First-principles data

Formula & Space group & Case & Functional & Remark & Result & experimental value \\
\hline
alpha-Ba$_{2}$ZrF$_{8}$ & - & - & r2SCAN & - & bulk modulus K 56 GPa & - \\
HfTi$_{2}$N & Cmmm, No. 65 & - & r2SCAN & - & temperature coefficient of resistance (TCR) at room temperature 0.42 % per K; ρ(77 K) 2.3 micro-ohm cm; 8 nm wire resistivity at room temperature along the best of three axes 34 micro-ohm cm; current-weighted electron mean free path at room temperature 9.0 nm; Drude lifetime τ$_{D}$ at room temperature 18 fs; electronic contribution to the thermal conductivity at room temperature (Wiedemann–Franz law) 35 W/mK & - \\
Li$_{2}$EuSiS$_{4}$ & I-42m, No. 121 & - & r2SCAN & - & magnitude of the Eu quadrupole coupling constant 60.6 MHz; frequency of the uppermost Eu NQR line 18.2 MHz; V$_{zz}$ at the Si nucleus 0.36 ×10²¹ V/m²; EFG asymmetry parameter η at the Si site 0.00; V$_{zz}$ at the S nucleus 10.3 ×10²¹ V/m²; EFG asymmetry parameter η at the S site 0.20 & - \\
SrMgIrO$_{6}$ & P312, No. 149 & - & HSE06 & - & maximum absolute local magnetic moment on Ir (atomic-sphere integration) 0.35 Bohr magnetons & - \\
Nb$_{7}$Ir & I4/mmm, No. 139 & - & PBEsol & - & c$_{33}$ 337.6 GPa; c$_{44}$ 70.56 GPa; ν$_{VRH}$ 0.332; isotropic aggregate V$_{P}$ 5.533 km/s; transverse elastic wave velocity in the polycrystal 2.775 km/s; Debye temperature from elastic constants 360.8 K & - \\
CaBi$_{2}$S$_{4}$ & R-3m, No. 166 & - & r²SCAN+rVV10 & - & a-axis length 4.021 Å; c-axis length 38.03 Å; theoretical density 5.485 g/cm^3; average nearest-neighbor distance 2.766 Å & - \\
VMo$_{2}$TaS$_{8}$ & Pmm2, No. 25 & - & HSE06+D3(BJ) & - & DOS within ~0.4 eV of E$_{F}$ 0.310 states/eV per atom & - \\
Ga$_{2}$Al$_{2}$BN$_{5}$ & Imm2, No. 44 & - & HSE06 & without LO-TO splitting & highest optical phonon frequency at Γ 991 cm-1 & - \\
SrRuO$_{3}$(010) [Pnma]/Mn$_{3}$Ga(001) [I4/mmm] interface & - & - & r²SCAN+rVV10 & - & work per unit area to separate the interface into two free surfaces 4.59 J m-2; shortest distance across the interface 1.82 Å; junction contact potential 0.414 eV & - \\
YCoSi & P4/nmm, No. 129 & - & vdW-DF & doubtful: it includes the strain energy of another functional's geometry & E$_{form}$ -0.64 eV per atom & - \\
BaSe(100) [Fm-3m] grown on InSb(100) [F-43m] & - & - & r²SCAN+rVV10 with HSE06 band edges & - & barrier height for holes going from BaSe to InSb -1.71 eV; barrier height for electrons going from InSb to BaSe 0.87 eV & - \\
BaSrPH & P6$_{3}$mc, No. 186 & - & r2SCAN & - & E$_{form}$ -1.01 eV per atom & - \\
Sr$_{2}$AgSn$_{5}$ & I4mm, No. 107 & - & r2SCAN & - & 4d-projected electron count per Ag site in the occupied bands 9.8; DOS-weighted average of E − E$_{F}$ over occupied Ag 4d states -5.05 eV; 5s-projected electron count per Sn site in the occupied bands 1.7; DOS-weighted average of E − E$_{F}$ over occupied Sn 5s states -6.91 eV; 5p-projected electron count per Sn site in the occupied bands 2.9; DOS-weighted average of E − E$_{F}$ over occupied Sn 5p states -2.52 eV & - \\
amorphous Ta50Ti30La20 oxide & - & - & r²SCAN+rVV10 & a learned potential made the glass; this method failed its lab check; its conductivities tend to be low & Allen-Feldman thermal conductivity at room temperature 0.772 W/mK; coefficient of thermal diffusivity at room temperature 0.328 mm²/s & - \\
CaPt(BO$_{3}$)$_{2}$ & R-3, No. 148 & - & r²SCAN shifted to the HSE06 gap & - & lowest photon energy with direct absorption coefficient α$_{dir}$ ≥ 1 μm⁻¹ 4.27 eV; computed excess of the optical onset over the energy gap 0.19 eV; lowest photon energy with direct absorption coefficient α$_{dir}$ ≥ 10 μm⁻¹ 4.54 eV; direct contribution to the absorption coefficient at 589 nm 0.00 per μm; photovoltaic efficiency limit of a 0.5 μm film from direct optical transitions 0.0 % & - \\
Cu$_{3}$VO$_{6}$ & Cmc2$_{1}$, No. 36 & - & r2SCAN & - & highest phonon frequency ω$_{max}$ 973 cm-1; highest zone-centre LO frequency 973 cm-1; mean vibrational frequency 370 cm-1; Θ$_{D}$ from the first moment of the phonon DOS 710 K; maximum phonon gap 114 cm-1; ZPVE 68.8 meV atom⁻¹ & - \\
Sr$_{2}$BiVO$_{6}$ & Cmc2$_{1}$, No. 36 & at 300 kelvin & r2SCAN & - & frequency below which phonons contribute 50% of κ$_{L}$ 41 cm-1; frequency below which phonons contribute 90% of κ$_{L}$ 316 cm-1 & - \\
In$_{2}$AlGaSe$_{4}$ & Cm, No. 8 & - & r2SCAN & - & E$_{form}$ -0.69 eV per atom & - \\
Ga2TeSeS & Cc & - & HSE06 & - & computed E$_{g}$ 1.95 eV & - \\
Ti$_{2}$TaRh & P4/mmm, No. 123 & - & PBEsol & - & direction-averaged ρλ 8.387 10⁻¹⁶ Ω m²; basal-plane resistivity scaling figure of merit (ρ$_{0λ}$) 7.059 10⁻¹⁶ Ω m²; (ρλ)_c 13.45 10⁻¹⁶ Ω m²; ν$_{VRH}$ 0.365 & - \\
SrCuScS$_{3}$ & C2/m, No. 12 & - & r2SCAN & - & E$_{hull}$ 90 meV atom⁻¹; cohesive energy 4.87 eV per atom; theoretical density 3.97 g/cm^3 & - \\
As$_{4}$O$_{5}$Cl$_{2}$ & P2$_{1}$/c, No. 14 & - & r²SCAN+rVV10 & - & E$_{form}$ -1.19 eV per atom & - \\
Li$_{3}$USn$_{2}$Se$_{6}$ & C2/m, No. 12 & - & r2SCAN & - & m$_{e}$* (4° from [100]) 3.7 mₑ; m$_{e}$*[010] 13 mₑ; electron mass 4° off the ab-plane normal 15 mₑ & - \\
Ag$_{3}$Cu$_{3}$P$_{2}$S$_{8}$ & P1, No. 1 & n-type conduction & r²SCAN+SOC & - & maximum power factor per unit relaxation time (PF/τ) at room temperature 5.1 ×10¹⁰ W/(m K² s); maximum power factor per unit relaxation time (PF/τ) at 600 K 13 ×10¹⁰ W/(m K² s); maximum power factor per unit relaxation time (PF/τ) at 900 K 19 ×10¹⁰ W/(m K² s) & - \\
Ga4AsP3 & P-43m & - & r2SCAN & - & vibrational frequency with the highest IR intensity 353 cm-1; integrated molar absorption coefficient of the strongest IR band 1821 km/mol; summed IR intensity ΣI_IR 2315 km/mol; highest polar LO phonon frequency 384 cm-1 & - \\
Nb$_{4}$GaC$_{2}$P & P-6m2, No. 187 & (Ga_Nb + Nb_Ga) defect complex, charge: 0 & r2SCAN & - & antisite pair formation energy (nearby sites) 4.32 eV & - \\
ZnO & P6$_{3}$mc, No. 186 & - & PBEsol & - & lowest optical phonon frequency at Γ (imaginary shown as negative) 30.06 cm-1 & - \\
Cu$_{2}$Mn$_{2}$O$_{7}$ & Fdd2, No. 43 & - & r²SCAN+U shifted to the HSE06 gap & - & n$_{a}$(589 nm) 2.86; b-axis refractive index at 589 nm 3.06; refractive index at 589 nm for light polarized along c 2.99 & - \\
ScPtAlSi & Cmc2$_{1}$, No. 36 & - & r2SCAN & - & magnitude of the Al quadrupole coupling constant 5.29 MHz; frequency of the uppermost Al NQR line 1.57 MHz; V$_{zz}$ at the Si nucleus 0.90 ×10²¹ V/m² & - \\
Zr$_{6}$FeCo & Amm2, No. 38 & - & r2SCAN & - & G 35.8 GPa; elastic modulus 96.0 GPa; transverse contraction ratio 0.34; theoretical density 6.86 g/cm^3; K 99.4 GPa; universal anisotropy 0.30 & - \\
BeZnSi$_{2}$P$_{4}$ & I-4, No. 82 & - & r²SCAN+rVV10 & - & volume per atom 17.7 Å³/atom & - \\
MgAl2O4 spinel & Fd-3m & - & PBEsol & - & E$_{form}$ -3.04 eV per atom & formation enthalpy = -2299.9 kJ/mol (298 K) \\